Sc4Mn3Al16 [P4/mmm, no. 123] | r2SCAN (remark: metallic, and in good metals electrons carry most of the heat) | bulk over shear modulus 1.65 | longitudinal sound speed 6.99 km/s | transverse sound speed 4.04 km/s | mean sound speed 4.49 km/s | Debye temperature 519 K | minimum lattice thermal conductivity 1.3 W/(m K)